Calculated properties

Q: What does r2SCAN+U give for Ce7IrBr12 [R-3]?
A: The occupation n_5d per Ce atom is 1.7, the band center ε_5d − E_F of occupied Ce states is -3.43 eV, the occupation n_4f per Ce atom is 1.2, the band center ε_4f − E_F of occupied Ce states is -1.42 eV, the occupation n_5d per Ir atom is 7.6 and the band center ε_5d − E_F of occupied Ir states is -3.16 eV.

Task: estimate the r2SCAN meta-GGA result for MgGaON [Pca21].
Answer: occupation n_2p per N atom 4.4 and VBM-referenced center of mass of the occupied N 2p partial DOS -1.92 eV

Q: What does r2SCAN meta-GGA give for Sc12Ni5Ga [Immm]?
A: The occupation n_4p per Ga atom is 3.0 and the band center ε_4p − E_F of occupied Ga states is -1.80 eV.

Task: estimate the r2SCAN meta-GGA result for Ni2Pt6Sn [C2/m].
Answer: occupation n_5p per Sn atom 2.7 and band center ε_5p − E_F of occupied Sn states -5.14 eV

Q: What does r2SCAN meta-GGA give for ScHf4Zn5 [P4/mmm]?
A: The occupation n_3d per Sc atom is 2.2, the band center ε_3d − E_F of occupied Sc states is -1.53 eV, the occupation n_5d per Hf atom is 3.6, the band center ε_5d − E_F of occupied Hf states is -1.94 eV, the occupation n_3d per Zn atom is 9.9 and the band center ε_3d − E_F of occupied Zn states is -7.35 eV.

Q: What does r2SCAN meta-GGA give for CuTiTe2 [P21/m]?
A: The occupation n_5p per Te atom is 4.6 and the band center ε_5p − E_F of occupied Te states is -3.36 eV.

Task: estimate the r2SCAN meta-GGA result for MgZrPt2Sb2 [I-42d].
Answer: occupation n_4d per Zr atom 3.0, VBM-referenced center of mass of the occupied Zr 4d partial DOS -3.12 eV, occupation n_5d per Pt atom 9.1, VBM-referenced center of mass of the occupied Pt 5d partial DOS -4.36 eV, occupation n_5s per Sb atom 1.6 and VBM-referenced center of mass of the occupied Sb 5s partial DOS -10.42 eV

Task: estimate the r2SCAN meta-GGA result for NbCuZnAl [Pmmm].
Answer: occupation n_4d per Nb atom 4.9, band center ε_4d − E_F of occupied Nb states -1.96 eV, occupation n_3d per Cu atom 9.7, band center ε_3d − E_F of occupied Cu states -2.98 eV, occupation n_3d per Zn atom 9.9 and band center ε_3d − E_F of occupied Zn states -7.23 eV

Task: estimate the r2SCAN meta-GGA result for Y4FeGa12 [Im-3m].
Answer: occupation n_4p per Ga atom 2.0 and band center ε_4p − E_F of occupied Ga states -3.37 eV

Q: What does r2SCAN meta-GGA give for La6BiO12 [R-3]?
A: The occupation n_6p per Bi atom is 1.1, the band center ε_6p − E_F of occupied Bi states is -3.44 eV, the occupation n_2p per O atom is 4.8 and the band center ε_2p − E_F of occupied O states is -1.29 eV.

Q: What does r2SCAN meta-GGA give for Mn2RhPd [Cmmm]?
A: The occupation n_3d per Mn atom is 5.5, the band center ε_3d − E_F of occupied Mn states is -3.04 eV, the occupation n_4d per Rh atom is 8.5, the band center ε_4d − E_F of occupied Rh states is -2.24 eV, the occupation n_4d per Pd atom is 9.4 and the band center ε_4d − E_F of occupied Pd states is -3.20 eV.

Task: estimate the r2SCAN meta-GGA result for Ca2RhPd3Ge4 [P-4m2].
Answer: occupation n_4p per Ge atom 3.0 and band center ε_4p − E_F of occupied Ge states -3.43 eV

Task: estimate the r2SCAN meta-GGA result for NiIr [R-3m].
Answer: occupation n_3d per Ni atom 8.7, band center ε_3d − E_F of occupied Ni states -2.17 eV, occupation n_5d per Ir atom 7.9 and band center ε_5d − E_F of occupied Ir states -3.92 eV

Q: What does r2SCAN meta-GGA give for YbIrF7 [P21]?
A: The occupation n_5d per Yb atom is 0.9, the VBM-referenced center of mass of the occupied Yb 5d partial DOS is -5.04 eV, the occupation n_4f per Yb atom is 13.1, the VBM-referenced center of mass of the occupied Yb 4f partial DOS is -1.84 eV, the occupation n_5d per Ir atom is 6.4 and the VBM-referenced center of mass of the occupied Ir 5d partial DOS is -3.36 eV.

Q: What does r2SCAN meta-GGA give for Tl2PaTaO6 [Fm-3m]?
A: The occupation n_5f per Pa atom is 1.5, the VBM-referenced center of mass of the occupied Pa 5f partial DOS is -2.88 eV, the occupation n_5d per Ta atom is 2.3, the VBM-referenced center of mass of the occupied Ta 5d partial DOS is -4.63 eV, the occupation n_2p per O atom is 4.8 and the VBM-referenced center of mass of the occupied O 2p partial DOS is -3.08 eV.

Task: estimate the r2SCAN meta-GGA result for Nb4Mo3Rh [Pmmm].
Answer: occupation n_4d per Nb atom 4.1, band center ε_4d − E_F of occupied Nb states -2.48 eV, occupation n_4d per Mo atom 5.3, band center ε_4d − E_F of occupied Mo states -2.18 eV, occupation n_4d per Rh atom 8.2 and band center ε_4d − E_F of occupied Rh states -3.43 eV

Q: What does r2SCAN meta-GGA give for Zr3Cu3O [Fd-3m]?
A: The occupation n_4d per Zr atom is 3.0, the band center ε_4d − E_F of occupied Zr states is -2.24 eV, the occupation n_3d per Cu atom is 9.7, the band center ε_3d − E_F of occupied Cu states is -3.21 eV, the occupation n_2p per O atom is 4.8 and the band center ε_2p − E_F of occupied O states is -7.50 eV.

Q: What does r2SCAN meta-GGA give for La4Zn [I4/mmm]?
A: The occupation n_5d per La atom is 2.4, the band center ε_5d − E_F of occupied La states is -0.96 eV, the occupation n_4f per La atom is 0.1, the band center ε_4f − E_F of occupied La states is -0.65 eV, the occupation n_3d per Zn atom is 9.9 and the band center ε_3d − E_F of occupied Zn states is -7.12 eV.

Task: estimate the r2SCAN meta-GGA result for Zr6AsSe2 [Pnnm].
Answer: occupation n_4p per Se atom 4.4 and band center ε_4p − E_F of occupied Se states -5.39 eV

Task: estimate the r2SCAN+U result for K2MnNb6Cl18 [R-3].
Answer: occupation n_3p per K atom 6.0, VBM-referenced center of mass of the occupied K 3p partial DOS -14.22 eV, occupation n_3d per Mn atom 5.2, VBM-referenced center of mass of the occupied Mn 3d partial DOS -4.16 eV, occupation n_4d per Nb atom 3.8 and VBM-referenced center of mass of the occupied Nb 4d partial DOS -3.06 eV

Task: estimate the r2SCAN meta-GGA result for CaBiOsO6 [P-31c].
Answer: occupation n_2p per O atom 4.9 and band center ε_2p − E_F of occupied O states -3.75 eV

Task: estimate the r2SCAN meta-GGA result for Ba2AgIn [P4/mmm].
Answer: occupation n_5p per In atom 3.0 and band center ε_5p − E_F of occupied In states -0.89 eV

Task: estimate the r2SCAN meta-GGA result for Y2GaS [Cmcm].
Answer: occupation n_4d per Y atom 2.1, band center ε_4d − E_F of occupied Y states -2.65 eV, occupation n_4s per Ga atom 1.1, band center ε_4s − E_F of occupied Ga states -6.28 eV, occupation n_4p per Ga atom 2.4 and band center ε_4p − E_F of occupied Ga states -1.91 eV

Q: What does r2SCAN meta-GGA give for TaRh3Ga2 [P4/mmm]?
A: The occupation n_5d per Ta atom is 3.8, the band center ε_5d − E_F of occupied Ta states is -2.63 eV, the occupation n_4d per Rh atom is 8.3, the band center ε_4d − E_F of occupied Rh states is -3.07 eV, the occupation n_4s per Ga atom is 1.0 and the band center ε_4s − E_F of occupied Ga states is -8.01 eV.